DFT results

Within DFT-r2SCAN, Hg3Zn3Se5Te (space group P3m1) is found to have a volume of 27 Å^3/atom.